| Crystal | Space group | System | Theory | Result |
|---|---|---|---|---|
| intermetallic Sc6MgIn | P4/mmm | - | r²SCAN | G 36.7 GPa; Young's modulus E 91.1 GPa; Poisson's ratio (μ) 0.24; ρ_calc 3.57 g/cm3; bulk modulus 58.2 GPa; elastic anisotropy index Aᵁ 0.50 |
| lanthanum iodide La2I5 | P21/m | - | r2SCAN+rVV10 | Pugh's ductility index (B/G) 1.62; P-wave velocity VP 2.59 km s⁻¹; transverse speed of sound 1.50 km s⁻¹; average sound speed v_avg 1.67 km s⁻¹; Debye temperature θD 145 K; minimum phonon thermal conductivity 0.27 W/m·K |
| KGeP | P3m1 | - | r²SCAN | lowest zone-centre optic mode frequency (negative when imaginary) 99.91 cm⁻¹; average κL at 300 K 6.935 W/m·K; κph(300 K) perpendicular to the c axis 8.150 W/m·K; lattice thermal conductivity parallel to c (300 K) 4.504 W/m·K; mean κ_lat of the monoisotopic crystal at T = 300 K 7.244 W/m·K |
| Ga2TeSe | - | freestanding sheet, bilayer, 180° twist, Se on top of Te | PBEsol+D3(BJ) | calculated smallest valence-to-conduction band gap at the same k-point 0.950 eV |